CaCu2Al3 (space group Cmcm, #63); r2SCAN; plasma frequency: 3.11 eV; rms Fermi velocity: 6.27 ×10⁵ m/s; resistivity times mean free path: 34.2 ×10⁻¹⁶ Ω m²; lowest plasma frequency: 2.22 eV; highest plasma frequency: 3.62 eV; resistivity times mean free path along best axis: 26.9 ×10⁻¹⁶ Ω m²
Mg3Cu4Al7 (space group C2/m, #12); r2SCAN; plasma frequency: 5.66 eV; rms Fermi velocity: 8.52 ×10⁵ m/s; resistivity times mean free path: 13.9 ×10⁻¹⁶ Ω m²; lowest plasma frequency: 4.88 eV; highest plasma frequency: 6.52 eV; resistivity times mean free path along best axis: 11.0 ×10⁻¹⁶ Ω m²
La4Zn2In (space group R-3m, #166); r2SCAN; plasma frequency: 2.08 eV; rms Fermi velocity: 2.50 ×10⁵ m/s; resistivity times mean free path: 31.1 ×10⁻¹⁶ Ω m²; lowest plasma frequency: 1.85 eV; highest plasma frequency: 2.19 eV; resistivity times mean free path along best axis: 28.1 ×10⁻¹⁶ Ω m²
TiPd12Sn3 (space group P4/mmm, #123); r2SCAN; plasma frequency: 2.36 eV; rms Fermi velocity: 3.83 ×10⁵ m/s; resistivity times mean free path: 35.4 ×10⁻¹⁶ Ω m²; lowest plasma frequency: 2.02 eV; highest plasma frequency: 2.52 eV; resistivity times mean free path along best axis: 31.9 ×10⁻¹⁶ Ω m²
TiTaTe4 (space group P-3m1, #164); r2SCAN+rVV10; plasma frequency: 3.30 eV; rms Fermi velocity: 4.31 ×10⁵ m/s; resistivity times mean free path: 20.6 ×10⁻¹⁶ Ω m²; lowest plasma frequency: 1.33 eV; highest plasma frequency: 3.94 eV; resistivity times mean free path along best axis: 14.8 ×10⁻¹⁶ Ω m²
Ba2MgAu6Al (space group R-3m, #166); r2SCAN; plasma frequency: 3.95 eV; rms Fermi velocity: 6.18 ×10⁵ m/s; resistivity times mean free path: 21.2 ×10⁻¹⁶ Ω m²; lowest plasma frequency: 2.31 eV; highest plasma frequency: 4.56 eV; resistivity times mean free path along best axis: 16.3 ×10⁻¹⁶ Ω m²
VZnAl2 (space group P4/mmm, #123); r2SCAN; plasma frequency: 3.70 eV; rms Fermi velocity: 4.72 ×10⁵ m/s; resistivity times mean free path: 18.3 ×10⁻¹⁶ Ω m²; lowest plasma frequency: 3.44 eV; highest plasma frequency: 3.82 eV; resistivity times mean free path along best axis: 16.6 ×10⁻¹⁶ Ω m²
V3Sn (space group Cmcm); r2SCAN; plasma frequency: 2.88 eV; rms Fermi velocity: 2.53 ×10⁵ m/s; lowest plasma frequency: 2.57 eV; highest plasma frequency: 3.31 eV